Calculated properties

Formula	Symmetry	Case	Method	Remark	Result	experiment
tetragonal K2NiCl4	I4/mmm	-	DFT-HSE06	-	largest sphere-integrated Ni moment magnitude 1.66 μ_B	-
hexagonal ZnS(10-10) [4H polytype] on RbHoSe2(0001)	-	-	r2SCAN+rVV10	-	ideal work of separation 0.186 J/m2; shortest interatomic distance across the interface 3.48 angstrom; interface dipole (ID) 1.69 eV	-
C40 TaSi2	P6_422	-	PET-MAD (a learned potential that was trained on r2SCAN), at its own relaxed structure and not DFT's	-	ΔE_f -0.46 eV/atom	formation enthalpy -28 kcal/mol, or -0.405 eV/atom (298 K)
orthorhombic GeRuS	Pmn2_1	-	DFT-r2SCAN	-	shortest Ru–S distance 2.32 angstrom; shortest Ge–Ru distance 2.38 angstrom	-
hexagonal Cs2NaBi	P6_3/mmc	-	r2SCAN+rVV10	-	m_e* (DOS) 0.15 m_e; N_c at 300 K 1.5e+18 cm^-3; energy offset of the second conduction band from the first 1.41 eV; effective mass (holes) 2.8 m_e; effective hole mass for density of states calculations 7.7 m_e; effective DOS N_v (T = 300 K) 5.4e+20 cm^-3	-
hexagonal LaAgPb	P6_3mc	-	OFR2	-	DOS within ~0.4 eV of E_F 0.251 states/eV per atom	-
monoclinic C13H18F3NO4	P2_1	-	r2SCAN+rVV10	-	m_e* (DOS) 14 m_e; N_c at 300 K 1.3e+21 cm^-3; energy offset of the second conduction band from the first 0.00 eV; effective mass (holes) 14 m_e; effective hole mass for density of states calculations 14 m_e; effective DOS N_v (T = 300 K) 1.3e+21 cm^-3	-
monoclinic Sn4SeS3	Pm	-	DFT-HSE06	-	shortest Se nearest-neighbour distance 2.773 angstrom; longest Se bond length in the first coordination shell 3.296 angstrom	-
tetragonal BaAg2O2	I4_1/amd	F_O	r2SCAN with HSE06 band edges	-	(1+/0) defect level above the top of the valence band 2.08 eV; (1+/0) defect level below the bottom of the conduction band 0.98 eV; (0/1−) defect level above the top of the valence band 2.14 eV; (0/1−) defect level below the bottom of the conduction band 0.92 eV	-
hexagonal CrAs	P6_3/mmc	-	DFT-PBEsol	-	current-weighted carrier mean free path ℓ (300 K) 6.9 nm; abs((j_↑ − j_↓)/(j_↑ + j_↓)) 0.0 %	-
hexagonal K4NaCuAs2	P6_3/mmc	-	r2SCAN+rVV10	-	hull distance 63 meV atom⁻¹; cohesive energy E_c 2.30 eV/atom; ρ 2.60 g/cm^3	-
(100) monoclinic Sr2Ir(OH)8 surface	P2_1/c	terminated by H (out of OH), with O, H, O (out of OH) and Sr beneath	DFT-r2SCAN	-	μ_loc (topmost Ir atoms) 0.49 μ_B	-
orthorhombic WPt	Pmma	-	OFR2	-	volume 15.1 Å^3/atom	-
monoclinic Sn2Ge2Se3Te	Pm	I_Se (site 4 of 6), substituted fraction x = 1/12	DFT-HSE06	-	calculated maximum gap around the Fermi energy 0.885 eV; calculated E_gap (HOMO-LUMO) 0.000 eV	-
orthorhombic Ba3Pd2Zn9	Immm	-	DFT-r2SCAN	-	density of electronic states at ε_F 0.41 per eV per atom	-
orthorhombic La3Pt4Sn4	Immm	-	DFT-r2SCAN	-	tin electric field gradient (V_zz) 9.50 ×10²¹ V/m²; quadrupole asymmetry parameter for tin 0.30	-
tetragonal Pd2CuAu	P4/mmm	-	DFT-r2SCAN	-	Cu quadrupolar coupling constant C_Q (absolute value) 0.331 MHz; maximum copper nuclear quadrupole resonance (NQR) frequency 0.166 MHz	-
VNiRuIr	Pmmm	-	DFT-r2SCAN	-	real permittivity ε′ at 633 nm -11; imaginary part of the dielectric function at 633 nm 57	-
orthorhombic NbCoRh	Cmcm	-	DFT-r2SCAN	-	volume 13.9 Å^3/atom	-
trigonal Nb3C2	P-3m1	-	DFT-PBEsol	-	DOS within ~0.2 eV of E_F 0.559 states/eV per atom; polarization-averaged intraband plasma energy 4.316 eV; in-plane Drude plasma frequency 4.855 eV; c-axis Drude plasma frequency 2.960 eV; ρ × λ (directional average) 11.39 10⁻¹⁶ Ω m²; in-plane ρ_0 × λ (⊥ c) 9.286 10⁻¹⁶ Ω m²	-
orthorhombic MgNiIn2	Cmcm	-	DFT-r2SCAN	-	absorption cross section per unit volume of a small sphere in water from 400 to 700 nm 12 μm²/μm³; absorption cross section per unit volume of a small sphere in water from 700 to 1350 nm 5.5 μm²/μm³	-
tetragonal Ta4Ir	I4/m	-	DFT-r2SCAN	-	shortest Ta–Ir distance 2.80 angstrom	-
CdZnTe2(100) [zincblende (110)] with an InAs(110) overlayer, coincidence cell 3	-	-	r2SCAN+rVV10 with dielectric-dependent hybrid r2SCAN band edges	this method missed its lab check	VBO (InAs − CdZnTe2) 0.26 eV; CBO (InAs − CdZnTe2) -1.26 eV	-
monoclinic SbAs	C2/m	-	r2SCAN+rVV10	-	ρ 5.97 g/cm^3; cohesive energy E_c 2.91 eV/atom; DOS(E_F) 0.067 per eV per atom	SbAs (stibarsen, R-3m): density 6.307 g/cm³ (calculated from X-ray cell)